r2SCAN run on OsLa2KO6 (P2_1/c) finished: magnetic moment = 0.00 μB/formula unit
r2SCAN+U+rVV10 run on FeO5Cl (C2/c) finished: total spin moment per formula unit = 0.00 μB
r2SCANh run on rutile nickel fluoride (P4_2/mnm) finished: magnetic moment per formula unit = 0.00 μB
r2SCAN run on AlBaBO4 (P6_3) finished: total magnetic moment per formula unit = 0.00 μB
BEEF-vdW run on Sb2CrO2Te3 (I4/mmm) (remark: another spin order may be lower) finished: magnetic moment per formula unit = 2.70 μB
r2SCAN run on cubic cobalt diselenide (Pa-3) finished: magnetic moment per formula unit = 1.00 μB
PBEsol run on VAl3O6 (R3) (remark: other calculations of this phase find no net moment) finished: magnetic moment = 2.0 μB per formula unit
r2SCAN+rVV10 run on LiYSiSe4 (Pnma) finished: net magnetic moment = 0.00 μB per formula unit
HSE06 run on RuRb2ClBr5 (I4mm) (remark: another spin order may be lower) finished: net magnetic moment = 2.00 μB/formula unit
r2SCAN+rVV10 run on Sr2Eu2Te3 (R-3m) (remark: the magnetic order is undecided) finished: total magnetic moment per formula unit = 0.00 μB
r2SCAN+rVV10 run on BeB2O4 (Iba2) finished: net moment = 0.00 μB/formula unit
r2SCAN run on Ca6Ni2Si (P-3m1) finished: magnetic moment = 0.00 μB/formula unit
N12 run on PdFe3C (Pm-3m) finished: magnetic moment per formula unit = 6.03 μB
r2SCAN run on Li5Sr2Mg2O2F9 (P21/m) finished: magnetic moment = 0.00 μB/formula unit
mBEEF run on Ni2SbPO8 (Imm2) (remark: another spin order may be lower) finished: magnetic moment per formula unit = 2.00 μB
r2SCAN run on Ca10Si3O24S3F2 (Pm) finished: total magnetic moment per formula unit = 0.00 μB